First-principles data

## Ba3AlSb3 (space group Cmce), n-type carriers
r2SCAN with spin–orbit coupling results
remark: The undoped crystal's own electrons and holes change the coefficient by 10 μV/K or more up to 10¹⁸ per cm³ at 600 K and up to 10¹⁹ at 900 K, and the second set's often at heavier doping and lower temperature too. Those values hang on the gap, and on giving electrons and holes the same relaxation time. r2SCAN usually makes a gap too narrow. HSE06 gives these bands a gap of 0.80 eV
900 K Seebeck coefficient when doped to 1e+18 carriers per cubic centimeter: -147 uV/K
900 K Seebeck coefficient when doped to 1e+19 carriers per cubic centimeter: -352 uV/K
900 K Seebeck coefficient when doped to 1e+20 carriers per cubic centimeter: -214 uV/K

## α-TeO2 (space group P41212), F on O's site, in the growth that favours it most
r2SCAN with HSE06 band edges results
formation energy with the Fermi level at midgap: 0.37 eV

## Bi17In6AlO36 (space group P1)
DFT-r2SCAN results
optical dielectric constant calculated with r2SCAN: 5.12

## Ni2Si(P2O7)2 (space group C2/c)
r2SCAN+U results
stiffness coefficient c44: 44.3 GPa
stiffness coefficient c55: 66.3 GPa
stiffness coefficient c66: 60.4 GPa
stiffness coefficient c15: -25.1 GPa
stiffness coefficient c25: -11.3 GPa
stiffness coefficient c35: -8.2 GPa

## (0001) β-magnesium chloride surface
r2SCAN+rVV10 results
surface energy per unit area: 0.1 J/m2

## LiSb3O4Br2 (space group Amm2), -2% biaxial strain in the (100) plane
DFT-HSE06 results
largest Br–ligand distance in the first coordination shell: 4.181 Å
out-of-plane strain ε⊥ for the (100) orientation: 0.464 %

## NiCu3 (space group I4/mmm)
DFT-r2SCAN results
C_abs/V of a small sphere in water (400–700 nm): 19 μm²/μm³
C_abs/V of a small sphere in water (700–1350 nm): 3.9 μm²/μm³

## cinnabar (HgS) (space group P3221)
DD-r2SCANH with spin-orbit coupling results
calculated band gap: 2.4 eV
experiment: band gap = 2.0 eV (hexagonal, 300 K)

## Ag2FeF5 (space group Immm)
r2SCAN+U results
phonon free energy at 50 K: 40 meV per atom
phonon free energy at 100 K: 36 meV per atom
phonon free energy at 200 K: 18 meV per atom
phonon free energy at 600 K: -135 meV per atom
phonon free energy at 1000 K: -361 meV per atom

## HfO2 (hafnia) (space group Pca2_1), V_Hf
DFT-HSE06 results
remark: v_Hf(0) can rearrange into a lower defect; the host may rearrange around v_Hf(0); the host may rearrange around v_Hf(-1); v_Hf can rearrange into a lower defect
acceptor ionization energy (-/0): 1.60 eV
(-/0) defect level below the bottom of the conduction band: 4.48 eV

## α-zirconium diiodide (space group P2_1/m), Te_I, site 2e at 0.95 0.25 0.65
r2SCAN+rVV10 with HSE06 band edges results
ZPL energy for hole capture by the -1 charge state: 0.48 eV
Franck–Condon shift for hole capture at charge -1: 0.10 eV
mean phonon energy ħω for hole capture at q = -1: 16 meV
Huang–Rhys factor S (lower bound, hole capture, q = -1): 6.3
crossing-point barrier for nonradiative multiphonon hole capture by the center in charge state -1: 0.37 eV
luminescence peak if a centre of charge -1 captures a hole radiatively: 0.38 eV

## Zr3NiO (space group Cmcm)
DFT-PBEsol results
volume per atom: 16 Å³/atom